Nb2CO (space group R-3m)
functional: MACE-MPA-0 (machine-learned potential)
unit cell volume (hexagonal axes): 138.7 Å³
number of atoms in the cell: 12

CaIrP (space group I41md, #109)
functional: r2SCAN
unit cell volume (12 atoms): 229.3 Å³

BeCdSn2P4 (space group I-4, #82)
functional: r2SCAN
unit cell volume (Z = 2): 360.8 Å³

K2AlBZrO6 (space group R3m, #160)
functional: MACE-MPA-0 (machine-learned potential)
unit cell volume (hexagonal axes): 489.8 Å³
number of formula units Z: 3